Computed values

With PET-MAD-S 1.6 (machine-learned potential), we obtain for ordered Al0.625In0.25Ga0.125As (#119) a volume of the unit cell (32 atoms) of 774.0 Å³.